Simulation summary

Ca₂Mg₃InZn₈ intermetallic in P4̄m2, no. 115 | MS0 (remark: doubtful: it includes the strain energy of another functional's geometry) | CaMg₂Zn₄–CaIn₂Zn₄ mixing energy (I4/mmm endmembers as reference) -30.76 meV atom⁻¹